{"formula": "BaMg3Zn2", "sg": "P6/mmm", "xc": "r²SCAN", "net magnetization [μ_B/atom]": 0.00}
{"formula": "tetragonal PtRbSe2Tl4", "sg": "P4/mmm", "xc": "r2SCAN+rVV10", "net magnetization [μ_B/atom]": 0.00}